compound  space group  theory  result
Y-Mg-Au-Ga compound Y2MgAu3Ga4  P-4m2  DFT-r2SCAN  principal EFG component Vzz at the Y site 5.49 ×10²¹ V/m²; η of the EFG at Y 0.38; principal EFG component Vzz at the Mg site -0.54 ×10²¹ V/m²; η of the EFG at Mg 0.00; size of the Mg NMR quadrupolar coupling CQ 2.58 MHz; highest pure quadrupole resonance frequency of magnesium 0.773 MHz
La-Rh-Au compound La4RhAu3  Pmm2  DFT-r2SCAN  principal EFG component Vzz at the Rh site 10.7 ×10²¹ V/m²; η of the EFG at Rh 0.82
Ba2SbAt  R-3m  r²SCAN+rVV10  principal EFG component Vzz at the Ba site 3.81 ×10²¹ V/m²; η of the EFG at Ba 0.00; size of the Ba NMR quadrupolar coupling CQ 21.7 MHz; highest pure quadrupole resonance frequency of barium 10.9 MHz; principal EFG component Vzz at the Sb site 4.55 ×10²¹ V/m²; η of the EFG at Sb 0.00
lithium beryllium iodide Li4BeI6  Cc  r²SCAN+rVV10  principal EFG component Vzz at the Be site 0.022 ×10²¹ V/m²; η of the EFG at Be 0.49; size of the Be NMR quadrupolar coupling CQ 0.028 MHz; highest pure quadrupole resonance frequency of beryllium 0.015 MHz
Nb-Pd-Sn compound NbPdSn  P63/mmc  DFT-r2SCAN  principal EFG component Vzz at the Nb site -17.1 ×10²¹ V/m²; η of the EFG at Nb 0.00; size of the Nb NMR quadrupolar coupling CQ 132 MHz; highest pure quadrupole resonance frequency of niobium 22.0 MHz; principal EFG component Vzz at the Pd site -3.43 ×10²¹ V/m²; η of the EFG at Pd 0.00
Gd2MnO7Sb  Imma  r²SCAN+U  principal EFG component Vzz at the Mn site 7.52 ×10²¹ V/m²; η of the EFG at Mn 0.18; size of the Mn NMR quadrupolar coupling CQ 60.0 MHz; highest pure quadrupole resonance frequency of manganese 17.9 MHz; principal EFG component Vzz at the Sb site 15.0 ×10²¹ V/m²; η of the EFG at Sb 0.34
Rb3In2I5  C2/m  r²SCAN+rVV10  principal EFG component Vzz at the In site 0.66 ×10²¹ V/m²; η of the EFG at In 0.70; size of the In NMR quadrupolar coupling CQ 12.2 MHz; highest pure quadrupole resonance frequency of indium 1.95 MHz
RaMnCl5  Cc  r²SCAN+U+rVV10  principal EFG component Vzz at the Ra site 8.10 ×10²¹ V/m²; η of the EFG at Ra 0.98; principal EFG component Vzz at the Mn site -0.96 ×10²¹ V/m²; η of the EFG at Mn 0.86; size of the Mn NMR quadrupolar coupling CQ 7.67 MHz; highest pure quadrupole resonance frequency of manganese 2.08 MHz